Computed values

We ran hybrid DFT (HSE06) on P interstitial migration in zircon-type HfSiO4 (net charge +5) (remark: r2SCAN's barrier changed by -0.31 eV from the smaller supercell to the larger, so it may not be converged in the cell's size; In r2SCAN a form with the displaced host atom further from the guest, or the host further rearranged, lies up to 0.6 eV below the lowest compact form) and found that its migration energy barrier along the [0 0 1] direction is 1.42 eV.
When CsLaHgS3 (space group Cmcm) is calculated with r²SCAN+rVV10, the electron density-of-states effective mass is 0.38 m_0, the electron effective density of states (Nc) at 300 K is 5.9e+18 cm⁻³, the gap to the next-higher conduction band is 0.66 eV, the mh* is 2.3 m_0, the density of states effective mass of holes is 3.4 m_0 and the hole effective density of states (Nv) at 300 K is 1.5e+20 cm⁻³.
We ran DFT (r2SCAN) on Mg8Ag2Ga (space group Immm) and found that its bare plasma frequency ωpl is 5.61 eV, its rms band velocity at the Fermi level is 9.37 ×10⁵ m/s, its product of electrical resistivity ρ and carrier mean free path λ is 15.5 ×10⁻¹⁶ Ω m², its ωp,min is 5.19 eV, its Drude plasma energy (maximum over directions) is 6.15 eV and its resistivity–mean free path product along the best axis is 13.2 ×10⁻¹⁶ Ω m².
We ran DFT (PBEsol) on Cs2Cd2SPo2 (space group C2/m, monoclinic) and found that its lowest ω_opt(Γ) (< 0 if imaginary) is 30.79 cm^-1.
When KAuCO3 (space group Ibca, orthorhombic) is calculated with DFT (r2SCAN), the conduction-band effective mass is 1.90 m_0.
When RuPSe (space group P21/c) is calculated with r²SCAN+rVV10, the cell volume per atom is 16 Å³ per atom.
We ran r²SCAN+rVV10 on SiTeCl (space group C2/m) and found that its distance to the convex hull is 43 meV per atom, its cohesive energy (E_coh) is 3.51 eV/atom, its crystal density is 3.44 g/cc and its formation energy E_f calculated with spin–orbit coupling (SOC) is -0.632 eV/atom.
We ran DFT (r2SCAN) on YbBiGeO5 (space group Pbca) and found that its electron effective mass along the a axis is 37 m_0.
We ran r²SCAN+rVV10 on Ba3Ir (space group P6_3/mcm, hexagonal) and found that its bare plasma frequency ωpl is 2.28 eV, its rms band velocity at the Fermi level is 3.75 ×10⁵ m/s, its product of electrical resistivity ρ and carrier mean free path λ is 36.3 ×10⁻¹⁶ Ω m², its ωp,min is 2.17 eV, its Drude plasma energy (maximum over directions) is 2.49 eV and its resistivity–mean free path product along the best axis is 31.4 ×10⁻¹⁶ Ω m².
When CuMgVO4 (space group Cmcm, orthorhombic) is calculated with r²SCAN+U, the shear modulus is 54 GPa and the Young's modulus is 143 GPa.
We ran DFT (r2SCAN) on Sr2Al3Ge4 (space group Cmce, orthorhombic) and found that its Al–Ge nearest-neighbor distance is 2.54 angstrom and its Sr–Ge nearest-neighbor distance is 3.16 angstrom.
When BaMg4Zn2 (space group Cmmm) is calculated with DFT (r2SCAN), the g(EF) is 0.58 per eV per atom.
When Cu3TaS4(100) with a TlBr(100) overlayer is calculated with r²SCAN+rVV10 with HSE06 band edges, the valence band discontinuity ΔEv (positive if higher in TlBr) is 0.06 eV and the conduction band discontinuity ΔEc (positive if higher in TlBr) is -0.93 eV.
We ran r²SCAN+rVV10 on melt-quenched amorphous ZnGeSiOx (Zn:Ge:Si = 77:13:10) (remark: a learned potential made the glass) and found that its specific heat capacity in the harmonic approximation at 500 K is 0.602 kJ/(kg K) and its specific heat capacity in the harmonic approximation at 600 K is 0.622 kJ/(kg K).
When Hf2ZrSnS8 (space group C2/m, monoclinic) is calculated with PET-MAD-S 1.6+D3(BJ) (machine-learned potential), the shear modulus (VRH average) is 22.85 GPa, the Hill Young's modulus EH is 56.66 GPa and the ν (Hill average) is 0.240.
When the anatase-type TaNO (100) surface (film 7.8 angstroms in thickness) is calculated with hybrid DFT (HSE06), the CBM depth below vacuum is 4.0 eV.